DFT results

Ba5SrMg6 (space group Immm)
functional: DFT-r2SCAN
mean net atomic charge of Ba from Bader analysis: 0.90 e
mean net atomic charge of Sr from Bader analysis: 1.14 e
mean net atomic charge of Mg from Bader analysis: -0.94 e

In$_8$RhY$_2$ (space group P4/mmm, no. 123)
functional: DFT-r2SCAN
mean net atomic charge of Y from Bader analysis: 1.47 e
mean net atomic charge of Rh from Bader analysis: -0.99 e
mean net atomic charge of In from Bader analysis: -0.24 e

VNaF$_6$ (space group C2/m, no. 12)
functional: DFT-r2SCAN
mean net atomic charge of Na from Bader analysis: 0.92 e
mean net atomic charge of V from Bader analysis: 2.65 e
mean net atomic charge of F from Bader analysis: -0.60 e

hexagonal Pd$_2$Ge
functional: DFT-r2SCAN
mean net atomic charge of Pd from Bader analysis: -0.22 e
mean net atomic charge of Ge from Bader analysis: 0.44 e

CrAl$_2$S$_4$ (space group Fd-3m, no. 227)
functional: DFT-r2SCAN
mean net atomic charge of Al from Bader analysis: 2.36 e
mean net atomic charge of Cr from Bader analysis: 1.21 e
mean net atomic charge of S from Bader analysis: -1.48 e

Ti$_8$O$_2$N$_3$ (space group C2/m, no. 12)
functional: DFT-r2SCAN
mean net atomic charge of Ti from Bader analysis: 1.11 e
mean net atomic charge of O from Bader analysis: -1.51 e
mean net atomic charge of N from Bader analysis: -1.95 e

SnGe$_2$TeSe$_2$ (space group Cmc2$_1$, no. 36)
functional: r²SCAN+rVV10
mean net atomic charge of Sn from Bader analysis: 0.76 e
mean net atomic charge of Ge from Bader analysis: 0.64 e
mean net atomic charge of Te from Bader analysis: -0.58 e
mean net atomic charge of Se from Bader analysis: -0.72 e

Zr3Pt2AuZn3 (space group P-62m)
functional: DFT-r2SCAN
mean net atomic charge of Zr from Bader analysis: 1.75 e
mean net atomic charge of Pt from Bader analysis: -1.96 e
mean net atomic charge of Au from Bader analysis: -1.36 e
mean net atomic charge of Zn from Bader analysis: 0.02 e